Calculated properties

At the r2SCAN meta-GGA level, Ni3B (R-3c) shows a density of 7.916 g/cm3, a mean nearest-neighbour distance of 1.909 angstrom, an a of 4.543 angstrom, a c-axis length of 13.16 angstrom and an average distance from the B site to its 6 nearest neighbors of 1.909 angstrom. In the lab, Ni3B (orthorhombic, Pnma) shows a density of 8.2 g/cm³ (theoretical density from lattice).
According to r2SCAN meta-GGA, Cs3Mo2O7Br (P6_3/mmc) has a Bader volume averaged over Cs sites of 34.3 Å3, a Bader volume averaged over Mo sites of 11.4 Å3, a Bader volume averaged over O sites of 18.5 Å3 and a Bader volume averaged over Br sites of 42.0 Å3.
According to r2SCAN+U and HSE06, hexagonal CsNiF3 (P63/mmc) has a static εr of 8.3.
At the r2SCAN + spin-orbit coupling level, Mn2CoGaC (P4/mmm) shows a m_orb(Co) for M ∥ c of 0.069 μB and an orbital magnetic moment of cobalt with spins along the a axis of 0.041 μB.
At the r2SCAN+rVV10 level, ScTeCl (Pmmn) shows a single-layer ionisation potential of 5.24 eV, an electron affinity of an isolated layer of 4.54 eV, a vertical distance between the top and bottom atoms of a layer of 5.44 angstrom, an interlayer distance in the bulk crystal of 7.63 angstrom and a shortest interlayer contact of 3.85 angstrom.
According to r2SCAN with HSE06 band edges, a silicon-on-nitrogen substitution in Ba2VN3 (Cmce) (Wyckoff site 8f, x = 0, y = 0.1, z = 0.37) has an E(3+/2+) - E_VBM of 0.39 eV, an E_CBM - E(3+/2+) of 2.01 eV, an E_CBM - E(2+/+) of 1.79 eV, an E(+/0) - E_VBM of 0.91 eV and an E_CBM - E(+/0) of 1.49 eV.
At the r2SCAN meta-GGA level, TaVMo2 (Fm-3m) shows a V/N of 15.5 Å^3/atom.
At the r2SCAN+rVV10 level, MgPTe3 (R-3) shows a Bader volume averaged over Mg sites of 6.7 Å3, a Bader volume averaged over P sites of 18.9 Å3 and a Bader volume averaged over Te sites of 41.4 Å3.
At the r2SCAN meta-GGA level, CdZnF4 (I41/a) shows an electric field gradient Vzz at F of 6.14 ×10²¹ V/m² and an EFG asymmetry parameter η at the F site of 0.87.
According to r2SCAN meta-GGA, HfFeRuGe (F-43m) has a V/N of 14.1 Å^3/atom.
According to r2SCAN meta-GGA, hydrogen at an interstitial site neighboring a silicon vacancy in hafnon (HfSiO4) has a metastable E(-/2-) - E_VBM of 1.43 eV and a metastable E(2-/3-) - E_VBM of 1.82 eV.
At the r2SCAN meta-GGA level, Y4CoAu (P-1) shows a NN Y–Co separation of 2.77 angstrom and a NN Y–Au separation of 2.96 angstrom.